| formula | symmetry | method | remark | net moment [μB/formula unit] |
|---|---|---|---|---|
| Ba3In2O6 | I4/mmm | HSE06 | - | 0.00 |
| Bi16HgZr15O56 | P1 | r²SCAN | - | 2.00 |
| KThF5 | P212121 | r²SCAN | - | 0.00 |
| Nb2Co7 | C2/m | PBEsol | doubtful; another spin order may be lower | 5.47 |
| V2PAsS6 | Cm | PBE+D3(BJ) | another spin order may be lower | 4.0 |
| InMo2O4 | P-1 | r²SCAN | - | 0.00 |
| Ag(AsF6)F | Pnma | r²SCAN+rVV10 | - | 0.00 |
| VPt3 | Pm-3m | HSE06 | - | 1.52 |
| Cs3HF2 | I4/mmm | r²SCAN+rVV10 | - | 0.00 |
| Hf2Cd | I4/mmm | r²SCAN | - | 0.00 |
| Li5Fe2Ni5O12 | C2 | PBE+U | another spin order may be lower | 16.99 |
| Rb2SiSb2 | Ibam | r²SCAN+rVV10 | - | 0.00 |
| calcite-type FeBO3 | R-3c | PBE+U | not the ground state | 5.0 |
| Ti3RuGa2Ge3 | P21/c | r²SCAN | - | 0.00 |
| Na5WO4N | Cmc21 | r²SCAN+rVV10 | - | 0.00 |
| Lu2Ni3Si5 | Ibam | PBE | - | 0.00 |
| CuNb2O6 | C2/m | TASK | not the ground state | 1.00 |
| Cd3Po2S | Imm2 | r²SCAN | - | 0.00 |
| Ba2TiSiP4 | C2/m | r²SCAN | - | 0.00 |
| Nb3N2 | R-3c | r²SCAN | - | 0.00 |
| RaHfF6 | P3m1 | PBE0 | - | 0.00 |
| Sc6Sn2O | P-3m1 | r²SCAN | - | 4.85 |
| CaLuCrO4 | Cmcm | PBE+U | - | 0.00 |
| NaGdZn6Ni8(CN)32 | I-4 | r²SCAN | the magnetic order is undecided | 7.00 |
| Mg2HfAs | P-3m1 | r²SCAN+rVV10 | - | 0.00 |
| Cs4MnS5 | P-1 | r²SCAN | - | 0.00 |
| Mg4ZnSe5 | P21 | r²SCAN+rVV10 | - | 0.00 |
| Ni2AlSi | P4/mmm | r²SCAN | - | 0.00 |
| UIn | P4/mmm | PBEsol | doubtful; another spin order may be lower | 1.73 |
| ZrTiOs2 | Fm-3m | r²SCAN | - | 0.00 |
| Zr3Ge | Pm-3n | PBEsol | - | 0.00 |
| TeSe4 | Cc | r²SCAN+D4 | - | 0.00 |